ordered W₀.₇₅Mo₀.₂₅Se₂ [P-6m2], Se-site Ge / r²SCAN+rVV10, against HSE06's band edges / peak emission energy E_em of the defect 0.82 eV / classical capture barrier 0.69 eV